Computed values

1. reidite-type hafnium(IV) silicate: HSE06 hybrid DFT computed energy band gap 6.7 eV; vs experiment: HfSiO4 (amorphous): band gap 6.0 eV
2. Ca3Al2N4 in C2/c, #15, at 600 kelvin: r2SCAN meta-GGA cutoff frequency for 50% of the phonon heat transport in 100 nm grains 99 cm⁻¹, cutoff frequency for 90% of the phonon heat transport in 100 nm grains 453 cm⁻¹
3. PbZn3SSe3 in P3m1, on the lattice of CdZn3SSe3: r2SCAN meta-GGA lowest q = 0 optical phonon frequency ν_opt (minus sign if imaginary) -30.61 cm⁻¹
4. Sr2CaPdPt8 in R-3m, #166: r2SCAN meta-GGA distance between nearest platinum atoms 2.67 angstrom, distance between the nearest palladium and platinum atoms 2.77 angstrom, distance between the nearest calcium and platinum atoms 3.14 angstrom, distance between the nearest strontium and platinum atoms 3.14 angstrom
5. SrLaCuSTe2 in Cmcm: r2SCAN meta-GGA ρ 5.607 g/cc, average distance from each atom to its closest neighbor 2.720 angstrom, lattice parameter along the a axis 4.334 angstrom, length of lattice vector b 14.38 angstrom, cell parameter along the c axis 10.98 angstrom, mean Cu–neighbor distance (4 nearest neighbors) 2.581 angstrom
6. I-42d SiO2(100) on Ia-3 Lu2O3(110): r2SCAN+rVV10 shortest interatomic distance across the interface 1.62 angstrom
7. barium zinc fluoride in Cmc21, #36: r2SCAN meta-GGA (remark: signs depend on the cell's orientation) electronic term of the EO tensor element r42 0.05 pm/V, electronic term of the EO tensor element r33 0.01 pm/V, electronic term of the EO tensor element r13 0.02 pm/V, electronic term of the EO tensor element r23 0.05 pm/V, electronic term of the EO tensor element r51 0.02 pm/V
8. IrAl4 in C2/m, #12, wavelength: 633, thickness: 10: r2SCAN meta-GGA b* component in CIE L*a*b* color space 0.0, chroma √(a*² + b*²) 2, α_sol (flat surface) 44 %, luminous transmittance in daylight (10 nm film) 27 %, width of the hyperbolic energy window 0.32 eV, reflectance contrast between polarisations at 633 nm 24 points
9. LiIn2PaSe4 in P2/m, #10: r2SCAN+rVV10 hull distance 94 meV per atom, E_coh per atom 4.11 eV per atom, ρ 6.09 g/cc, SOC-corrected formation energy -1.040 eV per atom
10. La8Ag2Ga in C2/m, #12: r2SCAN meta-GGA interband part of Im ε(ω) at a photon energy of 3 eV 9.0, interband part of Im ε(ω) at a photon energy of 5 eV 3.5
11. CaIr2Al9 in P6/mmm, #191: r2SCAN meta-GGA CIELAB lightness L* 81, a* value -4, colour coordinate b* -4, C* 6
12. Ti3Zn2N in P4132: DFT (PBEsol) B0 166 GPa
13. strontium nitride iodide in R-3m, #166, free holes: r2SCAN with spin–orbit coupling (remark: The holes are so heavy that they may hop rather than move in bands, which the calculation assumes) S (300 K, doping 1e+18 cm⁻³) 846 μV/K, S (300 K, doping 1e+19 cm⁻³) 647 μV/K, S (300 K, doping 1e+20 cm⁻³) 449 μV/K, S (300 K, doping 1e+21 cm⁻³) 253 μV/K
14. Ca2TaWN5 in Cmc21, #36: r2SCAN meta-GGA EFG tensor eigenvalue Vzz for Ta 22.9 ×10²¹ V/m², asymmetry parameter of the electric field gradient at Ta 0.04, size of the Ta NMR quadrupolar coupling CQ 1755 MHz, highest-frequency Ta NQR line 376 MHz, EFG tensor eigenvalue Vzz for W 20.6 ×10²¹ V/m², asymmetry parameter of the electric field gradient at W 0.07
15. Zr4MnPd3 in P4/mmm, #123: r2SCAN meta-GGA elastic stiffness constant C11 154 GPa, elastic stiffness constant C12 103 GPa, elastic stiffness constant C13 113 GPa, elastic stiffness constant C33 149 GPa, elastic stiffness constant C44 40.3 GPa, elastic stiffness constant C66 38.3 GPa
16. Ga7BN8 in Cm, #8, vacant B site: r2SCAN with HSE06 band edges ZPL of the conduction-band-to-defect transition (initial charge state -2) 1.28 eV, Franck–Condon shift for electron capture at charge -2 0.60 eV, average phonon energy for electron capture in charge state -2 60 meV, lower-bound Huang-Rhys factor for capture of an electron by the defect with charge -2 10.1, classical energy barrier to non-radiative electron capture by the defect in charge state -2 0.19 eV, luminescence band maximum for radiative capture of an electron by the defect with charge -2 0.68 eV